{"formula": "corundum-type Mg4Nb2O9", "xc": "r²SCANh", "conventional cell volume [Å³]": 320.4, "number of formula units Z": 2}
{"formula": "rhombohedral Sb2Te3", "sg": "R-3m", "xc": "vdW-DF2", "conventional cell volume (hexagonal axes) [Å³]": 577.4, "number of formula units Z": 3}
{"formula": "Cu1 Ni1", "sg": "Cmmm, #65", "xc": "PBEsol", "conventional cell volume (Z = 2) [Å³]": 43.26}
{"formula": "WC-type molybdenum mononitride", "xc": "PET-OMAD-S (machine-learned potential)", "conventional cell volume [Å³]": 19.79, "number of atoms in the cell": 2}
{"formula": "C2 Si1 Sn1", "sg": "P6_3mc, #186", "xc": "r²SCAN", "conventional cell volume [Å³]": 105.4, "number of atoms in the cell": 8}
{"formula": "O6 Sr2 Ti1 Zr1", "sg": "I4/m, #87", "xc": "PBE", "conventional cell volume [Å³]": 266.5, "number of formula units Z": 2, "volume per atom [Å³]": 13.32}
{"formula": "Al1 La4 Mg1", "sg": "P4/mmm, #123", "xc": "BEEF-vdW", "conventional cell volume (6 atoms) [Å³]": 192.1}
{"formula": "phenacite-type lithium molybdate", "xc": "HSEsol", "conventional cell volume (hexagonal axes) [Å³]": 1661, "number of formula units Z": 18}
{"formula": "KTlSe2", "sg": "I4/mcm", "xc": "r²SCAN+D3(BJ)", "conventional cell volume (16 atoms) [Å³]": 454.6, "volume per atom [Å³]": 28.41}
{"formula": "Dy1 Sc1 Se3", "sg": "Pnma, #62", "xc": "r²SCANh", "conventional cell volume (20 atoms) [Å³]": 482.4, "volume per atom [Å³]": 24.12}
{"formula": "TiPt6Pd", "sg": "P4/mmm", "xc": "r²SCAN", "conventional cell volume [Å³]": 120.7, "number of atoms in the cell": 8}
{"formula": "SrMgAuGe2", "sg": "I-4m2", "xc": "HSE06", "conventional cell volume [Å³]": 218.0, "number of formula units Z": 2, "volume per atom [Å³]": 21.80}
{"formula": "Cd1 Mg2 Se4 Te1 Zn2", "sg": "Cm, #8", "xc": "PBEsol", "conventional cell volume (40 atoms) [Å³]": 1050}
{"formula": "ScAu2Si2", "sg": "I4/mmm", "xc": "r²SCAN", "conventional cell volume [Å³]": 175.6, "number of atoms in the cell": 10, "volume per atom [Å³]": 17.56}
{"formula": "Ge1 Te2 Zn1", "sg": "I4/mcm, #140", "xc": "PET-OMAD-S (machine-learned potential)", "conventional cell volume [Å³]": 387.1, "number of formula units Z": 4}
{"formula": "Al2 Cu1 Ti1", "sg": "P4/mmm, #123", "xc": "PBEsol", "conventional cell volume (Z = 1) [Å³]": 57.13}
{"formula": "TiBi2ScO6", "sg": "R3", "xc": "HSE06", "conventional cell volume (hexagonal axes, Z = 3) [Å³]": 386.1}
{"formula": "ScN (scandium nitride)", "sg": "P-6m2, #187", "xc": "LAK", "conventional cell volume [Å³]": 24.01, "number of atoms in the cell": 2, "volume per atom [Å³]": 12.01}
{"formula": "Tl2WO4", "sg": "P-3m1", "xc": "r²SCAN", "conventional cell volume [Å³]": 280.0, "number of atoms in the cell": 14}
{"formula": "O6 Si2 Sn1", "sg": "C222, #21", "xc": "SevenNet-0 (machine-learned potential)", "conventional cell volume [Å³]": 297.9, "number of formula units Z": 2, "volume per atom [Å³]": 16.55}
{"formula": "Pb4 Se2 Sn1 Te3", "sg": "C2/m, #12", "xc": "PBEsol", "remark": "doubtful: it relaxed to a cell whose proportions differ from the given one's by over 8%", "conventional cell volume [Å³]": 617.5, "number of atoms in the cell": 20}
{"formula": "O5 Sn1 W1", "sg": "Amm2, #38", "xc": "SevenNet-0 (machine-learned potential)", "conventional cell volume [Å³]": 204.7, "number of formula units Z": 2, "volume per atom [Å³]": 14.62}
{"formula": "CdZnSe2", "sg": "R3m", "xc": "PET-OMAD-S (machine-learned potential)", "conventional cell volume (hexagonal axes) [Å³]": 302.3, "number of atoms in the cell": 12, "volume per atom [Å³]": 25.19}
{"formula": "Ag6TcF12", "sg": "R-3", "xc": "r²SCAN", "conventional cell volume (hexagonal axes, 57 atoms) [Å³]": 856.7, "volume per atom [Å³]": 15.03}